derived from diffusion Monte Carlo on cohesion (with LDA's fixed nodes) and from the RPA on formation and cohesion (on r²SCAN's orbitals) gives α-BeSO$_4$ a RPA underbinding in the cohesive energy of 0.28 eV atom⁻¹. derived from diffusion Monte Carlo on cohesion (with LDA's fixed nodes) and from the RPA on formation and cohesion (on r²SCAN's orbitals) predicts that tetragonal Be$_2$SiO$_4$ [I$\bar{4}$2d] has a RPA underbinding in the cohesive energy of 0.24 eV atom⁻¹.